Simulation summary

PET-OMat-S (machine-learned potential) predicts that Cd2ZnS3 (Cc) has a unit cell volume (Z = 4) of 575.8 Å³.

GGA-PBE predicts that B2 LuIr has a unit cell volume (2 atoms) of 37.92 Å³.

GGA-PBE gives In3GaO6 (R32, rhombohedral) a volume of the conventional unit cell (hexagonal axes) of 745.9 Å³, a number of formula units Z of 6 and a volume per atom of 12.43 Å³.

r²SCANh gives Li5Sc4WIr4CuSn5 (I-4, tetragonal) a unit cell volume of 650.0 Å³ and a number of atoms in the cell of 40.

r²SCAN+rVV10 gives C6H18O8P2Zn (C2/c) a unit cell volume of 1267 Å³ and a number of atoms in the cell of 140.

PET-OMAD-S (machine-learned potential) predicts that InGaSb2 (P3m1, trigonal) has a cell volume of 378.7 Å³ and a number of atoms in the cell of 12.

r2SCAN meta-GGA predicts that Cu3RuO4 (P-1, triclinic) has a cell volume (Z = 2) of 183.8 Å³.

GGA-PBEsol predicts that MgAl2 (I4/mmm, tetragonal) has a unit-cell volume (Z = 2) of 108.2 Å³.

MACE-MPA-0 (machine-learned potential) gives Ta5Mo2 (C2/m, monoclinic) a volume of the conventional unit cell (14 atoms) of 243.4 Å³.

r²SCAN+U gives La2MnVO6 (R-3, rhombohedral) a unit cell volume (hexagonal axes) of 372.0 Å³, a number of formula units Z of 3 and a volume per atom of 12.40 Å³.

MACE-MPA-0 (machine-learned potential) predicts that PtPdNi2Ge4 (Pm, monoclinic) has a conventional cell volume of 122.4 Å³ and a number of atoms in the cell of 8.

PET-OMat-S+D3(BJ) (machine-learned potential) predicts that GaTe (gallium telluride) (R3m, rhombohedral) has a cell volume (hexagonal axes) of 357.2 Å³ and a number of formula units Z of 6.